Simulation summary

CaCuScS3 [P21/m] was studied in HSEsol, where its calculated energy gap equals 2.28 eV.
Al2GaInN4 [I-4, No. 82] (periodic 1/1 multilayer) was studied in PBE0@PBE, where its calculated energy gap equals 3.77 eV.
Within PBE, AgKSe [Cmcm, No. 63] is found to have a calculated energy gap of 1.83 eV.
Within DD-r2SCANH with spin-orbit coupling, O4SeSr [P2_1/c, No. 14] is found to have a calculated energy gap of 8.15 eV.